Calculated properties

Crystal	Symmetry	Case	Theory	Remark	Result
CaWN3	C2/m, no. 12	-	r2SCAN meta-GGA	-	⟨q_Bader⟩(Ca) 1.54 e; ⟨q_Bader⟩(W) 2.49 e; ⟨q_Bader⟩(N) -1.34 e
BaNb4O5F	P4/mmm, no. 123	-	r2SCAN meta-GGA	-	current spin polarization (I_maj − I_min)/(I_maj + I_min) 0.00 %; ω_p,min over all directions 0.41 eV; free-carrier plasma frequency along the direction where it is highest 3.69 eV; ρ × λ 28.0 10⁻¹⁶ Ω m²; ρ_0λ along the optimal transport axis 18.8 10⁻¹⁶ Ω m²; √⟨v_F²⟩ 5.11 10⁵ m/s
CrVI6	C2/c, no. 15	-	r2SCAN+SOC	-	Cr orbital magnetic moment (spin quantization axis along b) 0.051 μ_B
CrB-type NbB	Cmcm	(100) surface, 9.8 Å film	r2SCAN+D3(BJ)-ATM	-	specific surface energy 4.31 J/m²
BeZnTe2	Pmn21, no. 31	under uniaxial strain of -2.4% in the [001] direction	r2SCAN+D3(BJ)-ATM	-	mean electronic dielectric constant ε_∞ 7.377; long-wavelength refractive index n_∞ averaged over polarisation directions 2.716
TmPdZn	Pnma	-	r2SCAN meta-GGA	-	Re(ε) at 633 nm -7.1; imaginary part of the dielectric function at 633 nm 17
Rh2VO6	P321, no. 150	-	r2SCAN meta-GGA	-	average volume per atom 10.0 A^3/atom
dithallium tritelluride	C2/c, no. 15	-	HSE06 hybrid DFT	-	total magnetic moment per atom 0.00 Bohr magnetons per atom
BaNiCr2O8	R-3, no. 148	at a temperature of 600 K	r2SCAN+U	-	median phonon MFP for thermal transport 7.4 nm; median group velocity of heat-carrying phonons 2.3 km/s; median τ of heat-carrying phonons 2.7 ps
hexagonal barium aluminate	P63, no. 173	-	r2SCAN meta-GGA	signs depend on the cell's orientation	ionic contribution to the electro-optic coefficient r41 -0.75 pm/V; ionic contribution to the electro-optic coefficient r51 0.36 pm/V; ionic contribution to the electro-optic coefficient r13 0.04 pm/V; ionic contribution to the electro-optic coefficient r33 -0.01 pm/V
SrCa2Ni2	C2/c, no. 15	-	r2SCAN meta-GGA	-	⟨q_Bader⟩(Sr) 1.22 e; ⟨q_Bader⟩(Ca) 0.96 e; ⟨q_Bader⟩(Ni) -1.57 e
MnRu2Ir5	I4/mmm	-	r2SCAN meta-GGA	-	saturation magnetisation μ_0M_s 0.26 T; spin polarization at E_F 9 %
Ba2La2Zr3TiN10	I4mm, no. 107	-	r2SCAN meta-GGA	-	formation enthalpy -1.36 eV atom⁻¹
Pt8Cu2Sn	C2/m, no. 12	-	r2SCAN meta-GGA	-	V_zz at the Cu nucleus -1.05 ×10²¹ V/m²; Cu quadrupolar asymmetry parameter η_Q 0.84; unsigned quadrupole coupling constant (QCC) of Cu 5.60 MHz; position of the highest-frequency peak in the copper NQR spectrum 3.11 MHz; V_zz at the Sn nucleus 4.93 ×10²¹ V/m²; Sn quadrupolar asymmetry parameter η_Q 0.75
Cs3As2Cl9	P-3m1, no. 164	-	r2SCAN+rVV10	-	vibrational free energy F_vib at T = 50 K 22 meV/atom; vibrational free energy F_vib at T = 100 K 15 meV/atom; vibrational free energy F_vib at T = 200 K -13 meV/atom; vibrational free energy F_vib at T = 298 K -51 meV/atom; vibrational free energy F_vib at T = 600 K -214 meV/atom; vibrational free energy F_vib at T = 1000 K -490 meV/atom
Ni6Ge5	C2/m	-	r2SCAN meta-GGA	-	average volume per atom 12.6 A^3/atom